First-principles data

With r²SCAN, we obtain for Zr6Zn5Al in Immm a resistivity × MFP, worst axis of 21.4 ×10⁻¹⁶ Ω m².
With r2SCAN+U+rVV10, we obtain for potassium copper iron chloride (KCu2FeCl6) in #2 a cell volume per atom of 22.2 Å³/atom.
Calculations on holmium cobalt boride (HoCo3B2) in #191 with r²SCAN yield an average Bader charge of Ho of 1.52 e, an average Bader charge of Co of -0.19 e and an average Bader charge of B of -0.48 e.
Calculations on hafnium tin oxide (Hf2Sn2O) in #164 with HSE06 yield a lowest ω_opt(Γ) (< 0 if imaginary) of 38.09 cm⁻¹.
With r2SCAN+U, we obtain for hafnium titanium oxide (HfTiO2) in #44 a net magnetic moment μ of 0.00 μ_B/atom.
With r²SCAN, we obtain for potassium copper hafnium sulfide (KCuHfS3) in #63 a K a-axis RMS displacement at 298 K of 0.123 Å, a square root of the b-axis mean-square displacement of K at 298 K of 0.126 Å, a u_rms of K along c at 298 K of 0.175 Å, a Cu a-axis RMS displacement at 298 K of 0.118 Å, a square root of the b-axis mean-square displacement of Cu at 298 K of 0.119 Å and a u_rms of Cu along c at 298 K of 0.098 Å.
With r2SCAN+rVV10, we obtain for Cs2PdBrCl3 in #38 an EFG V_zz (Cs) of 4.70 ×10²¹ V/m², a quadrupole asymmetry parameter for cesium of 0.76, an absolute value of the nuclear quadrupole coupling constant of cesium of 0.390 MHz, a highest nuclear quadrupole resonance frequency of cesium of 0.078 MHz, an EFG V_zz (Br) of 39.4 ×10²¹ V/m² and a quadrupole asymmetry parameter for bromine of 0.16.
With r²SCAN, we obtain for intermetallic Ba5Mg2Zn in #55 a stiffness matrix element C44 of 7.5 GPa, a stiffness matrix element C55 of 8.7 GPa and a stiffness matrix element C66 of 5.9 GPa.
With r2SCAN+rVV10, we obtain for InNpBr4 in C2/c a nearest-neighbour Np–Br distance of 2.83 Å and a nearest-neighbour In–Br distance of 3.19 Å.
With r2SCAN+U+rVV10, we obtain for lithium manganese iodide (Li2MnI4) in #121 a net magnetic moment μ of 0.00 μ_B/atom.
With LDA, we obtain for the point defect Be(Co) in cobalt zirconium silicide (Co2ZrSi2) in #139 (1 in 10) a mean density of states in a window of roughly ±0.4 eV centred on E_F of 0.587 states/eV per atom.
With r2SCAN+U+rVV10, we obtain for potassium iron palladium iodide (KFe2PdI8) in #2 a calculated direct gap E_g^dir of 0.57 eV and a calculated E_g (with SOC) of 0.47 eV.